Computed values

Crystal, Symmetry, Case, Functional, Remark, Strain normal to the (0001) plane [%]
KLaS2, R-3m, +3% biaxial strain in the (0001) plane, DFT (PBEsol), -, -2.530
dhcp Ag, -, -1.5% biaxial strain in the (0001) plane, DFT (PBEsol), -, 1.161
LiBaP, P-62m, +2.4% biaxial strain in the (0001) plane, DFT (PBEsol), -, -1.757
hexagonal close-packed Re, -, -1.2% biaxial strain in the (0001) plane, DFT (PBEsol), -, 0.735
ZnBeSe₂, R3m, +1% biaxial strain in the (0001) plane, DFT (PBEsol), -, -0.543
ZnSiN₂, R3m, +1.5% biaxial strain in the (0001) plane, PBE+D3(BJ), -, -0.735
AlBaGeH, P3m1, +2% biaxial strain in the (0001) plane, DFT (PBEsol), -, -1.619
InNaO₂, R3̄m, +2.4% biaxial strain in the (0001) plane, DFT (PBEsol), -, -1.537
GaBNAs, P6̄m2, -1% biaxial strain in the (0001) plane, PBE+D3(BJ), doubtful, 0.081
B₂PSb, R3m, +3% biaxial strain in the (0001) plane, DFT (PBEsol), -, -0.746
AlTi₂C MAX phase, -, +0.75% biaxial strain in the (0001) plane, DFT (PBEsol), -, -0.336
AlTi₂N MAX phase, -, +2.4% biaxial strain in the (0001) plane, DFT (PBEsol), -, -1.441
Pt2Al3, P-3m1, -1.5% biaxial strain in the (0001) plane, DFT (PBEsol), -, 1.241
wurtzite AlN, P63mc, -2% biaxial strain in the (0001) plane, DFT (PBEsol), -, 1.136
α-Ti, -, -0.8% biaxial strain in the (0001) plane, DFT (PBEsol), -, 0.683
hexagonal La₂O₃, P3̄m1, -1.2% biaxial strain in the (0001) plane, DFT (PBEsol), -, 1.543
L11 PtCu, R-3m, +1% biaxial strain in the (0001) plane, DFT (PBEsol), -, -0.835
wurtzite ZnTe, P63mc, -3.6% biaxial strain in the (0001) plane, DFT (PBEsol), -, 2.093
α-GaN, -, -1.5% biaxial strain in the (0001) plane, DFT (PBEsol), -, 0.720
Zn2SSe, P3m1, -1.5% biaxial strain in the (0001) plane, DFT (PBEsol), -, 0.951
wurtzite ZnO, P63mc, +1% biaxial strain in the (0001) plane, DFT (PBEsol), -, -1.039